{"formula": "non-crystalline GaZnSnAlOx (Ga:Zn:Sn:Al = 37:29:21:13)", "xc": "r²SCAN+rVV10", "remark": "a learned potential made the glass", "harmonic heat capacity (100 K) [J/(g K)]": 0.199, "harmonic heat capacity (150 K) [J/(g K)]": 0.295, "harmonic heat capacity (200 K) [J/(g K)]": 0.372, "harmonic heat capacity (250 K) [J/(g K)]": 0.430, "harmonic heat capacity (300 K) [J/(g K)]": 0.473, "harmonic heat capacity (400 K) [J/(g K)]": 0.530}
{"formula": "SrTeSe₂", "sg": "Pm, no. 6", "xc": "r²SCAN with spin–orbit coupling", "remark": "The undoped crystal's own electrons and holes change the coefficient by 10 μV/K or more up to 10¹⁸ per cm³ at 600 K and up to 10¹⁹ at 900 K, and the second set's often at heavier doping and lower temperature too. Those values, of which some even have their sign reversed, hang on the gap, and on giving electrons and holes the same relaxation time. r2SCAN usually makes a gap too narrow. HSE06 gives these bands a gap of 0.78 eV", "undoped Seebeck coefficient with scattering by density of states (300 K) [μV/K]": -594, "undoped Seebeck coefficient with scattering by density of states (600 K) [μV/K]": -318, "undoped Seebeck coefficient with scattering by density of states (900 K) [μV/K]": -232}
{"formula": "mercury tin selenide Hg₂SnSe₄", "sg": "I-4, no. 82", "xc": "r²SCAN+rVV10", "electrons per atom (filled shells, Hg 5d)": 10, "band centre from the valence band top (filled shells, Hg 5d) [eV]": -6.46, "electrons per atom (filled shells, Sn 5s)": 1.3, "band centre from the valence band top (filled shells, Sn 5s) [eV]": -8.07, "electrons per atom (filled shells, Sn 5p)": 2.1, "electrons per atom (filled shells, Se 4p)": 4.7}
{"formula": "Pd₆CuIn₃ intermetallic", "sg": "P2₁/m, no. 11", "xc": "r2SCAN", "mean Bader basin volume (Pd) [Å³]": 17.1, "mean Bader basin volume (Cu) [Å³]": 12.2, "mean Bader basin volume (In) [Å³]": 15.2}
{"formula": "gallium mononitride", "case": "F dopant on a N site adjacent to a Mg dopant on a Ga site", "xc": "r2SCAN", "binding energy (positive if they attract) (F_N(+2) + Mg_Ga(-1) → F_N–Mg_Ga(+1)) [eV]": 1.46, "binding energy (positive if they attract) (F_N(0) + Mg_Ga(-1) → F_N–Mg_Ga(-1)) [eV]": 0.74}
{"formula": "Ca₂Y₂Au₃ intermetallic", "sg": "R-3m, no. 166", "xc": "r2SCAN", "unscreened plasma energy of free electrons [eV]": 3.50, "least unscreened plasma energy over polarisations [eV]": 3.04, "lowest plasmon [eV]": 3.28, "width of clear window above plasmon [eV]": 0.00, "plasmonic quality −ε1/ε2 at 633 nm": 1.3, "sunlight absorbed by an opaque piece [%]": 36}
{"formula": "scandium copper germanide ScCuGe", "sg": "P-62m, no. 189", "xc": "HSE06 with spin–orbit coupling", "undoped carriers of each sign (300 K) [per cm³]": 4.8e+20, "undoped carriers of each sign (600 K) [per cm³]": 5.2e+20, "undoped carriers of each sign (900 K) [per cm³]": 5.9e+20}
{"formula": "silver palladium oxide Ag₂PdO₃", "sg": "R32, no. 155", "case": "temperature: 300", "xc": "r2SCAN", "lattice thermal conductivity in its best direction at 300 K by the Boltzmann equation in r2SCAN [W/(m K)]": 2.06, "mean lattice thermal conductivity with one isotope of each element at 300 K by the Boltzmann equation in r2SCAN [W/(m K)]": 2.08, "share of the heat-carrying phonons' scattering that is by four-phonon collisions at 300 K by the Boltzmann equation in r2SCAN [%]": 17.5, "free path beyond which half of the heat is carried at 300 K by the Boltzmann equation in r2SCAN [nm]": 6.8, "lattice thermal conductivity along a at 300 K by the Boltzmann equation in r2SCAN [W/(m K)]": 2.06, "lattice thermal conductivity along b at 300 K by the Boltzmann equation in r2SCAN [W/(m K)]": 2.06}